First-principles data

Within r2SCAN+rVV10, Sr₂IrBiN (space group P4/mmm, no. 123) is found to have an incompressibility of 69 GPa.

Within DFT-r2SCAN, MnPd₂Al₂ (space group I4mm, no. 107) is found to have an incompressibility of 133 GPa.